Al₂O₃/crystalline W₃AlN₄ interface, interfacial oxygen 2 nm⁻²
functional: r²SCAN
remark: a learned potential made the glass
electrode work function (WF) after interface cleavage: 5.171 eV
unrelaxed W_sep: 2.197 J/m²

HfSiO₄/crystalline Mo₃AlN₄ interface, interfacial oxygen 4.5 nm⁻²
functional: r²SCAN
remark: a learned potential made the glass
electrode work function (WF) after interface cleavage: 5.415 eV

ZrO₂/CrFe interface
functional: r²SCAN
remark: a learned potential made the glass
electrode work function (WF) after interface cleavage: 4.249 eV
unrelaxed W_sep: 3.143 J/m²

Al3Pt on amorphous ZrO2
functional: r²SCAN
remark: a learned potential made the glass
electrode work function (WF) after interface cleavage: 4.19 eV
unrelaxed W_sep: 2.14 J/m²

Hf3Nb on amorphous HfO2
functional: r²SCAN
remark: a learned potential made the glass
electrode work function (WF) after interface cleavage: 3.587 eV
unrelaxed W_sep: 3.816 J/m²

Al₂O₃/MnZr interface
functional: r²SCAN
remark: a learned potential made the glass
electrode work function (WF) after interface cleavage: 3.33 eV
unrelaxed W_sep: 3.05 J/m²

Ru3Sc on amorphous ZrO2
functional: r²SCAN
remark: a learned potential made the glass
electrode work function (WF) after interface cleavage: 3.332 eV
unrelaxed W_sep: 3.672 J/m²

Al₂O₃/Co₃Al interface
functional: r²SCAN
remark: a learned potential made the glass
electrode work function (WF) after interface cleavage: 4.274 eV
unrelaxed W_sep: 1.628 J/m²

HfO₂/crystalline Ta₃ZrN₄ interface, interfacial oxygen 2 nm⁻²
functional: r²SCAN
remark: a learned potential made the glass
electrode work function (WF) after interface cleavage: 5.623 eV
unrelaxed W_sep: 1.945 J/m²